{"compound": "ordered Mg₀.₅Cd₀.₅O", "space_group": "I-42d, #122", "method": "r²SCAN", "electric field gradient Vzz at Mg [×10²¹ V/m²]": -0.32, "Mg quadrupolar asymmetry parameter ηQ": 0.00, "size of the Mg NMR quadrupolar coupling CQ [MHz]": 1.53, "frequency of the uppermost Mg NQR line [MHz]": 0.459, "electric field gradient Vzz at Cd [×10²¹ V/m²]": 4.20, "Cd quadrupolar asymmetry parameter ηQ": 0.00}
{"compound": "Y3VO6", "space_group": "Cmc21", "method": "the RPA on the spins' coupling (on r2SCAN+U's orbitals)", "remark": "too small to rank the orders", "RPA energy gain of ferromagnetic over antiparallel alignment [meV per magnetic atom]": 0.0}
{"compound": "CsCrV₂O₇", "space_group": "P2/c, #13", "system": "600 K", "method": "r2SCAN+U", "heat-carrier mean free path (median) [nm]": 5.6, "median group velocity of heat-carrying phonons [km/s]": 2.1, "κ-weighted median phonon relaxation time [ps]": 3.2}
{"compound": "Ba₅Sr₄In₄", "space_group": "I4/m, #87", "method": "r²SCAN", "magnetisation μ0M [T]": 0.019, "spin polarization P at the Fermi energy [%]": 10}
{"compound": "C₂H₃KN₈O₂", "space_group": "P-1, #2", "method": "r2SCAN+rVV10", "G-modulus [GPa]": 13.0, "modulus of elasticity [GPa]": 33.6, "Poisson's ratio": 0.29, "mass density [g/cm^3]": 2.06, "modulus of hydrostatic compression [GPa]": 21.8, "AU": 4.3}
{"compound": "Cu₂ZnSi", "space_group": "R-3m, #166", "method": "r²SCAN", "first-neighbor distance r(Cu–Si) [Å]": 2.48, "first-neighbor distance r(Cu–Zn) [Å]": 2.60}
{"compound": "Hg₃SeS₂", "space_group": "Cmc2₁, #36", "method": "r2SCAN+rVV10", "volume-normalised absorption cross-section of a small spherical particle in water over 400–700 nm [μm²/μm³]": 7.1, "volume-normalised absorption cross-section of a small spherical particle in water over 700–1350 nm [μm²/μm³]": 3.0}
{"compound": "V2Te2O9", "space_group": "P21/c", "system": "Cl on O's site, site 4e at 0.19 0.64 0.95", "method": "r2SCAN with HSE06 band edges", "(1+/0) CTL above the VBM [eV]": 2.14, "(1+/0) CTL below the CBM [eV]": 1.09}
{"compound": "silicon(IV) selenide (SiSe₂)", "space_group": "I-42d, #122", "system": "arsenic substitutional on silicon", "method": "r2SCAN+rVV10 with HSE06 band edges", "remark": "further charges may be stable", "zero-phonon line for electron capture in charge state 0 [eV]": 1.70, "Franck–Condon relaxation energy on electron trapping by the 0 charge state [eV]": 0.51, "mean energy of the phonons coupled to electron capture by a center of charge 0 [meV]": 26, "lower-bound Huang-Rhys factor for capture of an electron by the defect with charge 0": 19.8, "classical activation energy for non-radiative electron capture by a centre of charge 0 [eV]": 0.69, "emission peak energy for radiative electron capture in charge state 0 [eV]": 1.19}
{"compound": "Sc₃Mg₂Pd₂", "space_group": "C2/m, #12", "method": "r²SCAN", "size of the Pd NMR quadrupolar coupling CQ [MHz]": 140, "frequency of the uppermost Pd NQR line [MHz]": 38.8}
{"compound": "CrTiN2", "space_group": "R-3m", "method": "r²SCAN", "net magnetic moment μ [μ_B/atom]": 0.51}
{"compound": "Co₂IrNi₃Ga₂", "space_group": "P-4m2, #115", "system": "+1.5% equibiaxial strain in (001), other strain components zero", "method": "r²SCAN", "net magnetic moment μ [μ_B/atom]": 0.59}
{"compound": "L10 VIr", "space_group": "P4/mmm, #123", "system": "shear strain of +5.4% between the [110] and [001] directions", "method": "GGA-PBEsol", "lowest zone-center optical phonon frequency (negative if imaginary) [cm⁻¹]": 157.4}
{"compound": "C₁₄H₆K₂O₁₈Tb₂", "space_group": "P-1, #2", "method": "r2SCAN+rVV10", "elastic stiffness C44 [GPa]": 17.8, "elastic stiffness C55 [GPa]": 13.5, "elastic stiffness C66 [GPa]": 13.8, "elastic stiffness C14 [GPa]": 2.6, "elastic stiffness C15 [GPa]": 5.5, "elastic stiffness C16 [GPa]": 4.5}
{"compound": "La₂Pd₅", "space_group": "Cccm, #66", "method": "r²SCAN", "⟨ε2^inter⟩ (800–2500 nm)": 32}
{"compound": "LaIrSi", "space_group": "P6₃/mmc, #194", "method": "r²SCAN", "avg. Bader vol. (La) [Å3]": 21.4, "avg. Bader vol. (Ir) [Å3]": 28.4, "avg. Bader vol. (Si) [Å3]": 15.8}